Simulation summary

- CdAg₂SiTe₃S [Cm]: BSE on r2SCAN S K-edge linear dichroism 0.26 Mb, BSE depth of the lowest-energy S K-edge XAS peak below the CBM -2.8 eV